Task: estimate the r2SCAN meta-GGA result for Y₂Zn₁₇ (R3̄m).
Answer: shortest Zn–Zn bond length 2.52 angstrom and distance between the nearest yttrium and zinc atoms 3.06 angstrom

Task: estimate the r2SCAN meta-GGA result for SrMg₅In₇ (Imm2).
Answer: distance between the nearest magnesium and indium atoms 2.97 angstrom, shortest In–In bond length 3.01 angstrom, shortest Mg–Mg bond length 3.06 angstrom and distance between the nearest strontium and indium atoms 3.46 angstrom

Task: estimate the r2SCAN meta-GGA result for Sc₄Ru₂PdCu (R3̄m).
Answer: distance between the nearest scandium and ruthenium atoms 2.76 angstrom, distance between the nearest scandium and copper atoms 2.77 angstrom and distance between the nearest scandium and palladium atoms 2.79 angstrom

Q: What does r2SCAN+rVV10 give for LaZnAsSe (R3̄m)?
A: The distance between the nearest zinc and arsenic atoms is 2.56 angstrom and the distance between the nearest lanthanum and selenium atoms is 2.86 angstrom.

Q: What does r2SCAN meta-GGA give for NaAuF₄ (I4/mcm)?
A: The distance between the nearest gold and fluorine atoms is 1.94 angstrom and the distance between the nearest sodium and fluorine atoms is 2.42 angstrom.

Task: estimate the r2SCAN meta-GGA result for Ta2Co2In (P4/mbm).
Answer: shortest Co–Co bond length 2.57 angstrom, distance between the nearest tantalum and cobalt atoms 2.58 angstrom and distance between the nearest cobalt and indium atoms 2.77 angstrom

Task: estimate the r2SCAN+rVV10 result for C15H19NO2S (P-1).
Answer: distance between the nearest carbon and hydrogen atoms 1.08 angstrom, shortest C–C bond length 1.39 angstrom, distance between the nearest carbon and nitrogen atoms 1.45 angstrom and distance between the nearest oxygen and sulfur atoms 1.45 angstrom

Q: What does r2SCAN meta-GGA give for Cu2Au3In (Cmmm)?
A: The distance between the nearest copper and gold atoms is 2.64 angstrom and the distance between the nearest gold and indium atoms is 2.81 angstrom.

Task: estimate the r2SCAN meta-GGA result for TbMn₂ (Cmcm).
Answer: shortest Mn–Mn bond length 2.72 angstrom and distance between the nearest terbium and manganese atoms 3.14 angstrom

Q: What does r2SCAN meta-GGA give for Ti₂NbAu (P4/mmm)?
A: The distance between the nearest titanium and gold atoms is 2.79 angstrom and the distance between the nearest titanium and niobium atoms is 2.79 angstrom.

Task: estimate the r2SCAN+rVV10 result for In₃GaBi (P2₁/m).
Answer: shortest Ga–Ga bond length 2.68 angstrom, distance between the nearest indium and gallium atoms 2.86 angstrom and distance between the nearest indium and bismuth atoms 3.15 angstrom

Q: What does r2SCAN meta-GGA give for EuPtCd (Pnma)?
A: The distance between the nearest platinum and cadmium atoms is 2.82 angstrom and the distance between the nearest europium and platinum atoms is 3.10 angstrom.

Q: What does r2SCAN meta-GGA give for YRuIrP2 (I-4m2)?
A: The shortest P–P bond length is 2.29 angstrom, the distance between the nearest iridium and phosphorus atoms is 2.37 angstrom, the distance between the nearest ruthenium and phosphorus atoms is 2.37 angstrom and the distance between the nearest yttrium and phosphorus atoms is 3.05 angstrom.

Q: What does r2SCAN meta-GGA give for Ba₂IrAl₂ (R3̄m)?
A: The distance between the nearest iridium and aluminum atoms is 2.54 angstrom and the distance between the nearest barium and aluminum atoms is 3.44 angstrom.

Q: What does r2SCAN meta-GGA give for Ba₂MgIn₆ (P3̄m1)?
A: The shortest In–In bond length is 3.02 angstrom, the distance between the nearest magnesium and indium atoms is 3.07 angstrom and the distance between the nearest barium and indium atoms is 3.63 angstrom.

Task: estimate the r2SCAN meta-GGA result for CsKMoO₄ (P2₁/m).
Answer: distance between the nearest molybdenum and oxygen atoms 1.76 angstrom, distance between the nearest potassium and oxygen atoms 2.66 angstrom and distance between the nearest cesium and oxygen atoms 3.04 angstrom

Task: estimate the r2SCAN meta-GGA result for TaNbW₄ (P3̄m1).
Answer: shortest W–W bond length 2.76 angstrom and distance between the nearest tantalum and niobium atoms 2.78 angstrom

Task: estimate the r2SCAN meta-GGA result for Ba2Zn4In3Al (P-4m2).
Answer: distance between the nearest zinc and aluminum atoms 2.75 angstrom, distance between the nearest zinc and indium atoms 2.75 angstrom and distance between the nearest barium and indium atoms 3.56 angstrom

Q: What does r2SCAN meta-GGA give for Zr₁₂TiIn₃ (P4/mmm)?
A: The distance between the nearest zirconium and titanium atoms is 3.12 angstrom, the shortest Zr–Zr bond length is 3.12 angstrom and the distance between the nearest zirconium and indium atoms is 3.15 angstrom.

Q: What does r2SCAN meta-GGA give for Y4GaSbS9 (Aea2)?
A: The distance between the nearest gallium and sulfur atoms is 2.27 angstrom, the distance between the nearest antimony and sulfur atoms is 2.45 angstrom and the distance between the nearest yttrium and sulfur atoms is 2.68 angstrom.

Q: What does r2SCAN meta-GGA give for Sr6N3Cl2F (P-3m1)?
A: The distance between the nearest strontium and nitrogen atoms is 2.60 angstrom, the distance between the nearest strontium and fluorine atoms is 2.77 angstrom and the distance between the nearest strontium and chlorine atoms is 3.12 angstrom.

Task: estimate the r2SCAN meta-GGA result for BaCa2MgNi (P4/mmm).
Answer: distance between the nearest magnesium and nickel atoms 2.67 angstrom, distance between the nearest calcium and nickel atoms 2.76 angstrom and distance between the nearest barium and calcium atoms 3.84 angstrom

Q: What does r2SCAN meta-GGA give for LiC₆ (P6/mmm)?
A: The shortest C–C bond length is 1.43 angstrom and the distance between the nearest lithium and carbon atoms is 2.33 angstrom.

Task: estimate the r2SCAN meta-GGA result for Ba₈PdAu₂In (P2/m).
Answer: distance between the nearest barium and palladium atoms 3.15 angstrom, distance between the nearest barium and gold atoms 3.30 angstrom and distance between the nearest barium and indium atoms 3.46 angstrom

Task: estimate the r2SCAN meta-GGA result for SrHgCd₂F₈ (Pmmm).
Answer: distance between the nearest cadmium and fluorine atoms 2.34 angstrom, distance between the nearest mercury and fluorine atoms 2.39 angstrom and distance between the nearest strontium and fluorine atoms 2.45 angstrom

Task: estimate the r2SCAN meta-GGA result for YCo4Al (P-6m2).
Answer: shortest Co–Co bond length 2.41 angstrom, distance between the nearest cobalt and aluminum atoms 2.44 angstrom and distance between the nearest yttrium and aluminum atoms 2.91 angstrom

Q: What does r2SCAN meta-GGA give for PdPt₅Sn₂ (Pbam)?
A: The distance between the nearest palladium and tin atoms is 2.83 angstrom, the distance between the nearest platinum and tin atoms is 2.83 angstrom and the shortest Pt–Pt bond length is 2.84 angstrom.

Q: What does r2SCAN+rVV10 give for C₁₄H₁₈Fe (P1̄)?
A: The distance between the nearest carbon and hydrogen atoms is 1.09 angstrom, the shortest C–C bond length is 1.44 angstrom and the distance between the nearest iron and carbon atoms is 2.02 angstrom.

Task: estimate the r2SCAN+rVV10 result for In₆SnBi₄ (P6̄m2).
Answer: distance between the nearest indium and bismuth atoms 3.12 angstrom and distance between the nearest indium and tin atoms 3.22 angstrom

Task: estimate the r2SCAN meta-GGA result for Ra2EuRhO6 (Fm-3m).
Answer: distance between the nearest rhodium and oxygen atoms 1.97 angstrom, distance between the nearest europium and oxygen atoms 2.28 angstrom and distance between the nearest radium and oxygen atoms 3.01 angstrom

Task: estimate the r2SCAN meta-GGA result for Sc₂MnRh₃ (Cmmm).
Answer: distance between the nearest scandium and rhodium atoms 2.68 angstrom and distance between the nearest manganese and rhodium atoms 2.72 angstrom

Task: estimate the r2SCAN meta-GGA result for Fe₂Pt₅ (C2/c).
Answer: distance between the nearest iron and platinum atoms 2.61 angstrom